When positive charge carriers (holes) in Y<sub>2</sub>O<sub>2</sub>(O<sub>2</sub>) (C2/m) is calculated with HSE06 + spin-orbit coupling, the highest power factor normalised by the relaxation time at 300 K is 24 ×10¹⁰ W/(m K² s), the highest power factor normalised by the relaxation time at 600 K is 45 ×10¹⁰ W/(m K² s) and the highest power factor normalised by the relaxation time at 900 K is 54 ×10¹⁰ W/(m K² s).

We ran LDA on MoPt2-type CrNi2 (Immm) (remark: doubtful: it includes the strain energy of another functional's geometry) and found that its formation energy is 0.0 eV/atom.

We ran r2SCAN+U+rVV10 on TlVCl<sub>4</sub> (I4<sub>1</sub>/amd) and found that its net spin moment is 0.0 Bohr magnetons per atom.

When the (001) face of BaCu<sub>2</sub>F<sub>8</sub> (C2) (terminated by F over F, from the bulk band edges) is calculated with HSE06, the E<sub>vac</sub> − E<sub>CBM</sub> is 7.5 eV.

We ran r2SCAN+rVV10 with HSE06 band edges on a Te vacancy defect in Ca<sub>5</sub>MgTe<sub>6</sub> (C2/m) (4i, frac. coords. 0.26 0 0.74, growth conditions minimizing the defect's E<sub>form</sub>) (remark: further charges may be stable) and found that its defect formation energy at mid-gap is 1.68 eV.

When Pnnm OsP2(010) on Fd-3m Si(100), fit 3 is calculated with r2SCAN+rVV10 with HSE06 band edges, the ΔE<sub>v</sub> (OsP<sub>2</sub> relative to Si) is -1.07 eV and the ΔE<sub>c</sub> (OsP<sub>2</sub> relative to Si) is -0.806 eV.

We ran r2SCAN on Sc<sub>2</sub>Mo<sub>3</sub>Ge<sub>4</sub> (Pnma) and found that its elastic constant C<sub>44</sub> is 106 GPa, its elastic constant C<sub>55</sub> is 86.6 GPa and its elastic constant C<sub>66</sub> is 80.8 GPa.

We ran LDA on In<sub>3</sub>NO<sub>3</sub> (R-3m) (remark: doubtful: it includes the strain energy of another functional's geometry) and found that its formation energy is -1.4 eV/atom.